Calculations on orthorhombic copper germanate [Pmma] with r2SCAN yield a mh* along b of 2.3 mₑ, a hole effective mass along c of 6.2 mₑ and a hole eff. mass (a direction) of 17 mₑ.

Calculations on Ca4Pd3Pt [P4/mmm] with r2SCAN yield an optical absorption per unit volume of a small spherical particle in water between 400 and 700 nm of 36 μm²/μm³ and an optical absorption per unit volume of a small spherical particle in water between 700 and 1350 nm of 3.6 μm²/μm³.